Calculations on CuHfMg14 (Amm2, #38) with DFT (r2SCAN) yield a convex hull distance ΔE_hull of 85 meV atom⁻¹, an E_coh of 2.08 eV per atom, a total DOS at the Fermi energy of 0.39 per eV per atom, a bare linear specific-heat coefficient γ_b of 14.9 mJ/(mol K²), a volumetric mass density of 2.83 g cm⁻³ and a DFT+SOC formation energy of 0.062 eV per atom. Calculations on Y2Rh12Sb7 (P-3) with DFT (r2SCAN) yield a convex hull distance ΔE_hull of 0.0 meV atom⁻¹, an E_coh of 4.96 eV per atom, a total DOS at the Fermi energy of 0.74 per eV per atom, a bare linear specific-heat coefficient γ_b of 36.8 mJ/(mol K²), a volumetric mass density of 9.84 g cm⁻³ and a DFT+SOC formation energy of -0.604 eV per atom. With DFT (r2SCAN), we obtain for Rh3RuFe (P2_1/m, #11) a convex hull distance ΔE_hull of 77 meV atom⁻¹, an E_coh of 5.48 eV per atom, a total DOS at the Fermi energy of 0.92 per eV per atom, a bare linear specific-heat coefficient γ_b of 10.80 mJ/(mol K²) and a volumetric mass density of 11.49 g cm⁻³. With DFT (r2SCAN), we obtain for Co9V2Ti (P4/mmm, #123) a convex hull distance ΔE_hull of 39 meV atom⁻¹, an E_coh of 4.79 eV per atom, a total DOS at the Fermi energy of 0.77 per eV per atom, a bare linear specific-heat coefficient γ_b of 21.7 mJ/(mol K²) and a volumetric mass density of 8.49 g cm⁻³. Calculations on ZnBa4O (Cmcm, #63) with DFT (r2SCAN) yield a convex hull distance ΔE_hull of 48 meV atom⁻¹, an E_coh of 3.03 eV per atom, a total DOS at the Fermi energy of 0.57 per eV per atom, a bare linear specific-heat coefficient γ_b of 8.10 mJ/(mol K²) and a volumetric mass density of 3.89 g cm⁻³. Calculations on InAu6O8Cl (Fm-3m, #225) with DFT (r2SCAN) yield a convex hull distance ΔE_hull of 91 meV atom⁻¹, an E_coh of 3.29 eV per atom, a total DOS at the Fermi energy of 0.43 per eV per atom, a bare linear specific-heat coefficient γ_b of 16.3 mJ/(mol K²), a volumetric mass density of 10 g cm⁻³ and a DFT+SOC formation energy of -0.373 eV per atom. Calculations on Ga2AuPd7 (I4/mmm, #139) with DFT (r2SCAN) yield a convex hull distance ΔE_hull of 70 meV atom⁻¹, an E_coh of 4.14 eV per atom, a total DOS at the Fermi energy of 0.36 per eV per atom, a bare linear specific-heat coefficient γ_b of 8.5 mJ/(mol K²), a volumetric mass density of 11.21 g cm⁻³ and a DFT+SOC formation energy of -0.357 eV per atom. Calculations on AuBaGeTe3 (P2_1/m, #11) with r²SCAN+rVV10 yield a convex hull distance ΔE_hull of 138 meV atom⁻¹, an E_coh of 3.58 eV per atom, a total DOS at the Fermi energy of 0.55 per eV per atom, a bare linear specific-heat coefficient γ_b of 7.74 mJ/(mol K²), a volumetric mass density of 7.04 g cm⁻³ and a DFT+SOC formation energy of -0.645 eV per atom.